Simulation summary

Formula  Symmetry  Theory  Average QTAIM atomic volume of Th [Å³]  Average QTAIM atomic volume of Ni [Å³]  Average QTAIM atomic volume of P [Å³]
ThNi2P2  Pnma  DFT (r2SCAN)  20.4  11.9  17.5